DFT results

Q: What does DFT (PBEsol) give for CaIrGaSn in Cmc21?
A: The energy of formation is -0.61 eV/atom.

Task: estimate the r2SCAN+U+rVV10 result for trigonal KMnCrCl6 in #163.
Answer: energy of formation -1.68 eV/atom

Task: estimate the r2SCAN+rVV10 result for rhombohedral GeAs in #160.
Answer: energy of formation -0.04 eV/atom

Task: estimate the r2SCANh result for Cu16Zn8HfSi7S32 in Cm.
Answer: energy of formation -0.76 eV/atom